crystal, method, remark, n-type barrier height [eV], p-type barrier height [eV]
Ni2In on Ge(110), r²SCAN with HSE06 band edges, this method failed its lab check, 0.52, 0.13